Simulation summary

compound; space group; method; result
Pb3Se2Sn2Te3; R3m, no. 160; SG4; "unit cell volume (hexagonal axes, Z = 3) 903.0 Å³; volume per atom 30.10 Å³"
Au4Mn; I4/m, no. 87; DFT-r2SCAN; "unit-cell volume 170.4 Å³; number of atoms in the cell 10; volume per atom 17.04 Å³"
LaPd2P2; I4/mmm; PET-OMat-S (machine-learned potential); unit cell volume (10 atoms) 177.6 Å³
Ba2CaNAs; P4/mmm; DFT-r2SCAN; "unit cell volume 142.6 Å³; number of atoms in the cell 5; volume per atom 28.52 Å³"
half-Heusler TiPtGe; F-43m; WC; "unit cell volume 208.4 Å³; number of atoms in the cell 12; volume per atom 17.37 Å³"
GaNaO2; R-3m, no. 166; optB88-vdW; conventional cell volume (hexagonal axes, Z = 3) 154.3 Å³
Co3Pd5Pt2; P4/mmm, no. 123; PET-OMat-S (machine-learned potential); unit cell volume (Z = 1) 141.4 Å³
C2GeSi7; R3m, no. 160; MACE-MPA-0 (machine-learned potential); "unit cell volume (hexagonal axes) 496.9 Å³; number of formula units Z 3"
Pd9Sn2V; P4/mmm, no. 123; DFT-r2SCAN; "volume of the conventional unit cell 186.5 Å³; number of atoms in the cell 12"
CuAu-type NiPt; -; SevenNet-0 (machine-learned potential); "cell volume V 26.77 Å³; number of formula units Z 1"
BaO6RuSrTi; F-43m, no. 216; DFT-PBE; "volume of the unit cell 506.2 Å³; number of atoms in the cell 40; volume per atom 12.65 Å³"
Rb5LiSOTe; P4mm; mBEEF; unit cell volume (Z = 1) 358.8 Å³
Ga2Sb2Te5Se; Cm; r2SCAN+D3(BJ); "volume of the conventional unit cell 648.0 Å³; number of atoms in the cell 20"
ordered Si0.5Ge0.5O2; I4_1md, no. 109; DFT-PBEsol; "unit cell volume 207.4 Å³; number of atoms in the cell 24"
CoFe2Mn; Imma, no. 74; DFT-PBEsol; conventional cell volume (16 atoms) 176.0 Å³
ErInO3; Ibca; DFT-r2SCAN; "cell volume (Z = 16) 1099 Å³; volume per atom 13.74 Å³"